{"compound": "tetragonal Ce2PoO2", "space_group": "I4/mmm", "method": "r2SCAN shifted to the HSE06 gap", "theoretical offset of the absorption onset above the band gap [eV]": 0.29, "energy at which direct absorption first reaches 10 per micrometre [eV]": 2.72, "direct absorption coefficient at 589 nm [per μm]": 0.00, "η_max of an ideal 0.5 μm thick solar cell (direct transitions only) [%]": 11.2}
{"compound": "rhombohedral ScBiS3", "space_group": "R3c", "method": "HSE06", "theoretical Eg^dir [eV]": 2.46}
{"compound": "orthorhombic Sn5In6Ba3", "space_group": "Pmmn", "method": "r2SCAN", "E_f [eV atom⁻¹]": -0.45}
{"compound": "orthorhombic NiTi2C", "space_group": "Cmcm", "method": "r2SCAN", "⟨q_Bader⟩(Ti) [e]": 1.57, "⟨q_Bader⟩(Ni) [e]": -1.17, "⟨q_Bader⟩(C) [e]": -1.96}